Calculated properties

ordered W₀.₅Mo₀.₅Co in Cmmm, orthorhombic / PBEsol / cell volume V (8 atoms) 100.6 Å³ / volume per atom 12.57 Å³
WAl in Pmma, orthorhombic / r2SCAN+D3(BJ) / cell volume V 60.28 Å³ / number of formula units Z 2 / volume per atom 15.07 Å³
BeTlAlSe4 in I-4 / PBEsol / cell volume V 337.8 Å³ / number of atoms in the cell 14
TiNi₃Si₃Ge in Pm, monoclinic / vdW-DF-cx / cell volume V 107.0 Å³ / number of atoms in the cell 8
Ba₈RuTa₁₅O₄₈ in P312, trigonal / r²SCAN / cell volume V 1124 Å³ / number of formula units Z 1
silver in P6/mmm, hexagonal / r²SCAN / cell volume V 52.98 Å³ / number of atoms in the cell 3
Zn3CdO4 in P-43m / vdW-DF / cell volume V 111.9 Å³ / number of formula units Z 1
TaP in Fm-3m / HISS / cell volume V (Z = 4) 125.6 Å³
LaZnSbS in P4/nmm / PBE / cell volume V (Z = 2) 205.4 Å³ / volume per atom 25.68 Å³
NbAsP in Cm, monoclinic / PBE / cell volume V 418.3 Å³ / number of atoms in the cell 24 / volume per atom 17.43 Å³
Na₃Cu₃P₂Se₄S₄ in P1, triclinic / PBEsol / cell volume V (16 atoms) 345.0 Å³ / volume per atom 21.57 Å³
Sr₂CoO₂Br₂ in I4/mmm, tetragonal / PBE+D3(BJ) / cell volume V 269.0 Å³ / number of atoms in the cell 14
Mn₃AgAsTe₂ in Imm2, orthorhombic / r2SCAN+rVV10 / cell volume V 341.7 Å³ / number of atoms in the cell 14
W₅MoCr₄ in P4/mmm, tetragonal / r²SCAN / cell volume V 141.0 Å³ / number of formula units Z 1 / volume per atom 14.10 Å³
NaVSi₂O₆ in C2/c, monoclinic / PBE+U / cell volume V 443.6 Å³ / number of formula units Z 4
Th₂PtGe₂As in Imm2, orthorhombic / r2SCAN+rVV10 / cell volume V (Z = 2) 264.5 Å³